crystal & space group & theory & result \\
\hline
Be & P4$_2$/mnm, #136 & PBEsol & volume of the unit cell (4 atoms) 31.83 Å³ \\
Cd15Zn16AlPTe31 & Cm & r2SCAN & volume of the unit cell (128 atoms) 4009 Å³; volume per atom 31.32 Å³ \\